First-principles data

GaCu2AuSc4 (R-3m)
functional: r²SCAN+SOC
unit cell volume (hexagonal axes): 432.3 Å³
number of atoms in the cell: 24

InGaNAs (Pmm2)
functional: DFT (PBEsol)
unit cell volume (Z = 1): 74.27 Å³
volume per atom: 18.57 Å³

rock salt tin(II) telluride
functional: DFT (PBEsol)
unit cell volume (8 atoms): 245.9 Å³

Rb3BAsP (Cc)
functional: r²SCAN+rVV10
unit cell volume (24 atoms): 788.4 Å³

AuNiTe4 (P2/m)
functional: MACE-MPA-0 (machine-learned potential)
unit cell volume (6 atoms): 159.9 Å³
volume per atom: 26.64 Å³

ThRu2Ge2 (I4/mmm)
functional: r2SCAN meta-GGA
unit cell volume (Z = 2): 182.3 Å³

Mn3HgS2Te2 (Cm)
functional: PET-OMat-S (machine-learned potential)
remark: doubtful
unit cell volume (32 atoms): 888.2 Å³

MgBaSi3 (I-4m2)
functional: PET-OMAD-S (machine-learned potential)
remark: doubtful: it relaxed to a cell whose proportions differ from the given one's by over 8%
unit cell volume: 216.4 Å³
number of formula units Z: 2

Hf2Ca3N4 (P-3m1)
functional: r2SCAN meta-GGA
unit cell volume: 136.6 Å³
number of atoms in the cell: 9
volume per atom: 15.18 Å³

TiRh11 (P-3m1)
functional: r2SCAN meta-GGA
unit cell volume (12 atoms): 165.6 Å³

Al4SbP3 (P-43m)
functional: DFT (PBEsol)
unit cell volume: 179.7 Å³
number of formula units Z: 1
volume per atom: 22.47 Å³

zinc blende aluminum arsenide (F-43m)
functional: GFN1-xTB (tight binding)
unit cell volume: 173.6 Å³
number of atoms in the cell: 8